Cd₂HgZn₂Te₅ (R3m), ordered R3m structure with 10% unlike-atom pairs by SG4 (remark: doubtful: it includes the strain energy of another functional's geometry) -> energy per atom referenced to the R3m-ordered phase with 20% unlike pairs -0.226 meV atom⁻¹